Simulation summary

Fe5Co4 in I4/mmm | r2SCAN meta-GGA | EFG Vzz (Co): 1.04 ×10²¹ V/m² | quadrupole asymmetry parameter for cobalt: 0.81 | unsigned quadrupole coupling constant (QCC) of Co: 10.5 MHz | highest nuclear quadrupole resonance frequency of cobalt: 2.10 MHz
Na11Li5Ba14N6 in F-43m | r2SCAN meta-GGA | number of interstitial electrons per formula unit: 4.44
TiCd3 in P63/mmc | r2SCAN meta-GGA | shear modulus: 20 GPa | elastic modulus: 56 GPa
monoclinic Tl₃ScSb₂Te₆ in No. 12 | r²SCAN+rVV10 | mean energy of the filled antimony 5s states measured from the valence band edge: -8.97 eV | electron occupation of the 5p subshell per antimony atom: 2.7 | electron occupation of the 5s subshell per tellurium atom: 1.8 | mean energy of the filled tellurium 5s states measured from the valence band edge: -11.18 eV | electron occupation of the 5p subshell per tellurium atom: 4.4 | mean energy of the filled tellurium 5p states measured from the valence band edge: -2.59 eV
monoclinic CaLa₃Ti₄O₁₂ in No. 6 | r²SCAN+U | shortest Ti–O bond length: 1.96 Å | shortest Ca–O bond length: 2.39 Å | shortest La–O bond length: 2.42 Å
hexagonal Mg₂Mo₃O₈ in No. 186, small electron polaron | r2SCAN meta-GGA | energy gain of the trapped state over the delocalized state: 0.42 eV | Ec − Et: 0.93 eV | lattice deformation energy: 0.51 eV | hopping barrier: 0.15 eV
hexagonal Ba₄Ga₅ in No. 194 | r2SCAN meta-GGA | interband part of Im ε(ω) at a photon energy of 3 eV: 14 | interband part of Im ε(ω) at a photon energy of 5 eV: 4.6
tetragonal Ag₅SeF₄ in No. 87 | r2SCAN meta-GGA | electron occupation of the 4d subshell per silver atom: 9.8 | occupied Ag 4d band center relative to the Fermi level: -2.55 eV | electron occupation of the 4p subshell per selenium atom: 4.7 | occupied Se 4p band center relative to the Fermi level: -3.27 eV | electron occupation of the 2p subshell per fluorine atom: 5.7 | occupied F 2p band center relative to the Fermi level: -4.23 eV
orthorhombic BiCuSnS₄ in No. 74 | HSE06+SOC | a-axis electrical conductivity per relaxation time σ/τ of the undoped material at 300 K: 0.011 ×10¹⁸ per Ω m s | a-axis electrical conductivity per relaxation time σ/τ of the undoped material at 600 K: 0.48 ×10¹⁸ per Ω m s | a-axis electrical conductivity per relaxation time σ/τ of the undoped material at 900 K: 2.0 ×10¹⁸ per Ω m s | σb/τ (undoped, 300 K): 0.0076 ×10¹⁸ per Ω m s | σb/τ (undoped, 600 K): 0.35 ×10¹⁸ per Ω m s | σb/τ (undoped, 900 K): 1.5 ×10¹⁸ per Ω m s
orthorhombic Cs₃Ge₂Br₃Cl₄ in No. 44 | r²SCAN+SOC | magnitude of the valence-band spin splitting: 1 meV | valence-band spin-splitting coefficient α: 0.28 eV Å | CB spin splitting: 1 meV | conduction band spin splitting parameter αc: 0.29 eV Å
C10H18Cl2O2 in P21 | r²SCAN+rVV10 | electron occupation of the 3p subshell per chlorine atom: 5.2 | mean energy of the filled chlorine 3p states measured from the valence band edge: -1.90 eV
Sr3Co(CN)3 in P63/m | Boltzmann equation in r²SCAN | r2SCAN BTE coherent share of κ_lat at 300 K: 12.24 % | ratio of κL in the most conductive direction to that in the least conductive at 300 K (Boltzmann transport, r²SCAN): 1.80 | smallest eigenvalue of the κL tensor at 300 K (r2SCAN-BTE): 1.81 W m⁻¹ K⁻¹ | mean ratio of phonon line width to phonon frequency at 300 K (DFT-BTE, r2SCAN): 3.55 % | average lattice thermal conductivity at 300 K from the Boltzmann transport equation with r2SCAN: 2.30 W m⁻¹ K⁻¹
V5CrRu2 in I4/mmm | r2SCAN meta-GGA | TC: 329 K | T_MFA: 444 K | Weiss temperature: -236 K | total magnon bandwidth W_mag: 507 meV
monoclinic Rb₂Si₂S₅ in No. 15, at a temperature of 300 K | r²SCAN+rVV10 | lattice heat conductivity: 0.46 W m⁻¹ K⁻¹ | isotopically pure κph: 0.46 W m⁻¹ K⁻¹ | lattice thermal conductivity at a grain size of 100 nm: 0.41 W m⁻¹ K⁻¹ | thermal diffusivity due to phonons: 0.35 mm²/s | volumetric specific heat at constant volume: 1.31 MJ/(m³ K) | heat-capacity-weighted phonon–phonon linewidth in per cent of frequency: 3.4
Y3WO7 in C2221 | r²SCAN+U shifted to the HSE06 gap | refractive index along the a axis at 589 nm: 2.21 | refractive index for 589 nm light polarised parallel to the b-axis: 2.28 | refractive index nc at 589 nm: 2.25
SnCl2 in C2/m | r²SCAN+rVV10 | lowest q = 0 optical phonon frequency ν_opt (minus sign if imaginary): -33.88 cm^-1